Calculated properties

| Formula | Space group | Method | Remark | Result |
|---|---|---|---|---|
| Cl9MnNi2Tl3 | R3m | r²SCAN+U+rVV10 | - | cell volume (hexagonal axes, 45 atoms) 1069 Å³; volume per atom 23.75 Å³ |
| O4SnW | I4_1md | PBEsol | doubtful | volume of the conventional unit cell (Z = 4) 297.9 Å³; volume per atom 12.41 Å³ |
| K2TiBr4Cl2 | I4/mmm | optB88-vdW | - | cell volume 521.6 Å³; number of formula units Z 2; volume per atom 28.98 Å³ |
| LiF | Fm-3m | PBEsol | - | conventional cell volume 64.32 Å³; number of atoms in the cell 8 |
| HfRuCoAl | F-43m | LDA | - | unit cell volume (16 atoms) 219.8 Å³ |
| AgAu2In16Ni5 | I222 | PBEsol | - | volume of the unit cell (Z = 2) 926.4 Å³ |
| rock-salt PbTe | Fm-3m | LDA | - | cell volume V (Z = 4) 259.9 Å³ |
| K2Li8NbO10Sb | P1 | PBEsol | - | cell volume 237.8 Å³; number of formula units Z 1 |
| Ga2LaMgPt4 | R-3m | r2SCAN | - | volume of the unit cell (hexagonal axes) 430.1 Å³; number of atoms in the cell 24 |
| B1 LaS | - | BEEF-vdW | - | cell volume (8 atoms) 206.2 Å³ |
| CeCoGe2 | Cmcm | r2SCAN | - | unit cell volume 296.3 Å³; number of formula units Z 4 |
| CrGdGe3 | P6_3/mmc | PET-OMat-S (machine-learned potential) | - | cell volume V 185.0 Å³; number of formula units Z 2 |
| O6PbSr2Zr | P4/mmm | r2SCAN | - | unit-cell volume (10 atoms) 147.9 Å³ |
| PbRbSb | Imm2 | r²SCAN+rVV10 | - | conventional cell volume (Z = 4) 450.2 Å³; volume per atom 37.52 Å³ |
| CaF6Si | R3 | r2SCAN | - | unit cell volume (hexagonal axes) 307.0 Å³; number of formula units Z 3 |
| As2Cs3KO5 | Cm | r2SCAN | - | conventional cell volume (Z = 2) 533.5 Å³ |
| CuLaOS | P4/nmm | LAK | - | conventional cell volume (8 atoms) 141.0 Å³ |
| Bi3La5O12 | P2_12_12_1 | r²SCAN+U | - | conventional cell volume 1432 Å³; number of formula units Z 4; volume per atom 17.90 Å³ |
| D022 Al3Ti | - | PBE | - | unit cell volume 127.3 Å³; number of formula units Z 2 |
| GeIn2Na2Se6 | Cc | revPBE+D3 | - | unit cell volume 1206 Å³; number of formula units Z 4 |
| PdTe6Th2 | Pm | r²SCAN+rVV10 | - | cell volume (9 atoms) 284.2 Å³ |
| Cs2CuF6 | I4/mmm | HSE06 | - | volume of the conventional unit cell 373.1 Å³; number of atoms in the cell 18 |
| CoC4N2H8O4 | C2/m | r²SCAN+D3(BJ) | - | cell volume V (Z = 2) 323.5 Å³; volume per atom 8.513 Å³ |
| Co4NiPd3 | Immm | MACE-MPA-0 (machine-learned potential) | - | unit cell volume 204.9 Å³; number of formula units Z 2 |
| Ag5BiPd6 | Cmmm | r²SCAN+rVV10 | - | unit cell volume 392.3 Å³; number of formula units Z 2; volume per atom 16.35 Å³ |
| Pb6SeTe5 | P2/m | PBE | - | unit cell volume (Z = 1) 413.7 Å³ |
| As5Ga3In2 | C2 | PET-OMat-S (machine-learned potential) | - | unit cell volume 520.2 Å³; number of formula units Z 2; volume per atom 26.01 Å³ |
| ClO3RbU | C2/m | r2SCAN | - | cell volume V 531.6 Å³; number of atoms in the cell 24 |
| Al2AsP | P-4m2 | r²SCAN+rVV10 | - | conventional cell volume 86.08 Å³; number of atoms in the cell 4 |
| Ca2MgO3 | P-3m1 | rigid-ion Morse (force field) | - | unit cell volume (6 atoms) 73.41 Å³; volume per atom 12.24 Å³ |
| B6Bi3PSb2 | P3m1 | SevenNet-0 (machine-learned potential) | - | unit-cell volume 225.1 Å³; number of formula units Z 1 |
| Cu6IrTi | P4/mmm | PET-MAD-S 1.6 (machine-learned potential) | - | conventional cell volume (8 atoms) 100.0 Å³ |